Calculated properties

derived from the RPA on formation and cohesion (on r2SCAN's orbitals) run on lead nickel fluoride PbNiF6 (space group R-3) finished: RPA-calculated energy of formation per atom of fluorine = -2.65 eV